We ran DFT (r2SCAN) on SrMnSbO6 (P312) and found that its cell volume V is 122.4 Å³ and its number of formula units Z is 1. We ran DFT (r2SCAN) on Ru6Ag5Zn2Al2Ge3 (P4/mmm) and found that its unit-cell volume is 260.8 Å³, its number of atoms in the cell is 18 and its volume per atom is 14.49 Å³. When Ga4YCa (I-4m2, No. 119) is calculated with DFT (r2SCAN), the volume of the unit cell is 259.0 Å³ and the number of formula units Z is 2. We ran r²SCAN+rVV10 on Al3LuC3 (Pbca, No. 61) and found that its unit-cell volume (56 atoms) is 674.2 Å³. We ran DFT (r2SCAN) on HfNbN (Pmn21) and found that its unit-cell volume is 85.78 Å³, its number of atoms in the cell is 6 and its volume per atom is 14.30 Å³. When galena (PbS) is calculated with PET-OMat-S (machine-learned potential), the volume of the conventional unit cell (Z = 4) is 216.4 Å³. When Mo3NbTaZrC6 (Pm, No. 6) is calculated with DFT (PBEsol), the volume of the conventional unit cell is 129.9 Å³ and the number of formula units Z is 1. When TiAlO3 (Pnma) is calculated with SevenNet-0 (machine-learned potential), the cell volume V (20 atoms) is 185.0 Å³. We ran PET-OMat-S (machine-learned potential) on Sc2PdAl4Ge2 (I4/mmm) and found that its unit cell volume is 327.0 Å³ and its number of formula units Z is 2. When GaS (Cm, No. 8) is calculated with HSE06+D3(BJ), the volume of the unit cell is 166.5 Å³ and the number of atoms in the cell is 8. When MgGeN2 (P2_1/c, No. 14) is calculated with SevenNet-0 (machine-learned potential), the unit cell volume is 202.3 Å³ and the number of atoms in the cell is 16. When In2O3 (Pnma, No. 62) is calculated with DFT (r2SCAN), the conventional cell volume (Z = 4) is 237.2 Å³. When Mo5Ti2Ta (I4/mmm, No. 139) is calculated with PET-OMAD-S (machine-learned potential), the conventional cell volume is 248.8 Å³ and the number of formula units Z is 2. We ran SevenNet-0 (machine-learned potential) on HfMoNbC (P-6m2, No. 187) and found that its volume of the unit cell is 125.6 Å³ and its number of atoms in the cell is 8. We ran DFT (PBEsol) on Mg3Pt2Rh (P4/mmm, No. 123) and found that its unit cell volume (6 atoms) is 90.03 Å³ and its volume per atom is 15.00 Å³. We ran DFT (r2SCAN) on ZnRuCoGe (F-43m, No. 216) and found that its cell volume V (16 atoms) is 201.3 Å³. We ran DFT (r2SCAN) on In2HfO5 (C2/c) and found that its cell volume V is 417.3 Å³ and its number of atoms in the cell is 32. When NbLiO3 (Pnma, No. 62) is calculated with hybrid DFT (HSE06), the cell volume is 210.2 Å³ and the number of atoms in the cell is 20. We ran SevenNet-l3i5 (machine-learned potential) on CaSrSn2Se6 (P4/mmm) and found that its unit-cell volume is 289.9 Å³ and its number of atoms in the cell is 10. We ran r²SCAN+rVV10 on GaCdCuS3 (Cc, No. 9) and found that its conventional cell volume (Z = 4) is 489.1 Å³ and its volume per atom is 20.38 Å³. We ran TPSS on wurtzite InN (P6_3mc, No. 186) and found that its unit cell volume (4 atoms) is 64.01 Å³. When CsScSe2 (C2/c) is calculated with DFT (r2SCAN), the cell volume is 629.1 Å³ and the number of atoms in the cell is 16. We ran r²SCAN+rVV10 on MgCd3S2Te2 (R3m, No. 160) and found that its cell volume (hexagonal axes) is 699.2 Å³ and its number of formula units Z is 3. We ran PET-OMat-S (machine-learned potential) on Ni3Sn (Pmmn) and found that its unit cell volume (Z = 2) is 103.3 Å³. We ran DFT (LDA) on NbW3Se8 (Pmm2) and found that its unit cell volume is 237.4 Å³, its number of formula units Z is 1 and its volume per atom is 19.79 Å³. When Bi8Pt5I3 (C2/m, No. 12) is calculated with r²SCAN+rVV10, the volume of the conventional unit cell (32 atoms) is 912.3 Å³. We ran MS0 on LuLiS2 (I4_1/amd, No. 141) and found that its unit cell volume (16 atoms) is 307.4 Å³. When InBaO3 (Pm-3m, No. 221) is calculated with MACE-MPA-0 (machine-learned potential), the cell volume V (5 atoms) is 78.38 Å³ and the volume per atom is 15.68 Å³. We ran PET-MAD-S 1.6 (machine-learned potential) on AuLi5Cl6 (C2/m, No. 12) and found that its unit cell volume (Z = 2) is 447.0 Å³ and its volume per atom is 18.63 Å³. We ran WC on ilmenite-type SnCdO3 and found that its volume of the conventional unit cell (hexagonal axes, 30 atoms) is 396.8 Å³. When RuVF6 (R-3, No. 148) is calculated with hybrid DFT (HSE06), the conventional cell volume (hexagonal axes, 24 atoms) is 310.5 Å³ and the volume per atom is 12.94 Å³. We ran DFT (PBEsol) on Ge7Sn (Cm, No. 8) and found that its volume of the conventional unit cell is 387.1 Å³ and its number of formula units Z is 2.